Computed values

HSE run on Ta2V3Rh in R-3m finished: cell volume V (hexagonal axes) = 266.8 Å³, number of atoms in the cell = 18, volume per atom = 14.82 Å³